Simulation summary

| Formula | Space group | Method | Result |
|---|---|---|---|
| Mg2PtAs | P63/mmc | DFT (r2SCAN) | volume of the unit cell (8 atoms) 143.7 Å³ |
| CuMg14AlO16 | P4/mmm | DFT (r2SCAN) | unit cell volume (Z = 1) 297.6 Å³ |
| AlGa2N3 | I-4m2 | DFT (PBEsol) | volume of the conventional unit cell (Z = 2) 132.8 Å³; volume per atom 11.06 Å³ |
| ThPt2 | I4/mmm | DFT (r2SCAN) | volume of the unit cell (Z = 4) 252.6 Å³; volume per atom 21.05 Å³ |
| InGaSe2 | Pmn21 | DFT-LDA | volume of the unit cell 181.5 Å³; number of formula units Z 2; volume per atom 22.69 Å³ |
| SrPb2I6 | P-31m | r2SCAN+rVV10 | unit-cell volume 390.3 Å³; number of atoms in the cell 9 |
| AuGaAl | P4mm | MACE-MPA-0 (machine-learned potential) | volume of the conventional unit cell (3 atoms) 56.13 Å³ |
| Cu2HgSnO4 | I-42m | SevenNet-0 (machine-learned potential) | volume of the conventional unit cell (Z = 2) 228.5 Å³; volume per atom 14.28 Å³ |
| USTe | P4/nmm | SevenNet-l3i5 (machine-learned potential) | unit cell volume 153.8 Å³; number of formula units Z 2 |
| Ce2O3 | P-3m1 | OFR2 | cell volume V 74.46 Å³; number of atoms in the cell 5; volume per atom 14.89 Å³ |
| γ-CsPbI3 | Pnma | r2SCAN+rVV10 | unit cell volume 934.0 Å³; number of atoms in the cell 20; volume per atom 46.70 Å³ |
| GdZr6ReO16 | I422 | DFT (r2SCAN) | conventional cell volume 539.5 Å³; number of atoms in the cell 48 |
| Na4NiPtSe4 | Cm | DFT (r2SCAN) | volume of the conventional unit cell 439.1 Å³; number of atoms in the cell 20 |
| MgZr2Au | P4mm | PET-MAD-S 1.6 (machine-learned potential) | unit cell volume 83.81 Å³; number of atoms in the cell 4; volume per atom 20.95 Å³ |
| Ru4Pt2NiAl7 | P4mm | DFT (r2SCAN) | unit cell volume 186.6 Å³; number of formula units Z 1 |
| Co3Ag | P63/mmc | DFT (PBE) | volume of the unit cell 101.4 Å³; number of formula units Z 2; volume per atom 12.67 Å³ |